- intermetallic Ti₄CrPd₃ (No. 123): r²SCAN unscreened Drude plasma frequency ħω_p 3.38 eV, lowest principal unscreened plasma frequency 2.87 eV, energy of the lowest plasmon mode 11.03 eV, quasi-static Q_LSPR (−ε_1/ε_2) at 633 nm 0.17, solar absorptivity of the opaque material 40 %, VLT (10 nm film) 28 %
- (0001)-oriented Au1 Cl1 O2 Sr2 surface (No. 166): r²SCAN surface ionization energy 6.2 eV
- magnesium germanide MgGe₂ (No. 166): r²SCAN spectral extent of optical hyperbolicity 0.14 eV, average interband ε₂ between 800 and 2500 nm 5.2
- barium strontium palladium oxide BaSrPdO₃ (No. 44): r²SCAN (remark: without LO-TO splitting) ω_max(Γ) 555 1/cm
- MgRhSn2 (Cmcm): r²SCAN CIE L* 78, CIE 1976 a* coordinate 0.00, CIE b* 3, C* (CIELAB color) 3
- lanthanum gold gallium germanide LaAu₂GaGe (No. 129): r²SCAN plasma frequency ω_p 4.90 eV, v_F,rms 7.39 ×10⁵ m/s, ρ·λ 16.3 ×10⁻¹⁶ Ω m², ħω_p,min 4.31 eV, largest principal plasma frequency 5.17 eV, ρλ along the most favorable axis 14.5 ×10⁻¹⁶ Ω m²
- tantalum oxide Ta₂O₅ (No. 55), n-type carriers: HSE06+SOC peak τ-scaled power factor σS²/τ at 300 K 8.3 ×10¹⁰ W/(m K² s), peak τ-scaled power factor σS²/τ at 600 K 24 ×10¹⁰ W/(m K² s), peak τ-scaled power factor σS²/τ at 900 K 39 ×10¹⁰ W/(m K² s)
- ZrV2Ga4 (I4/mmm): r²SCAN atomic volume 15 Å³ per atom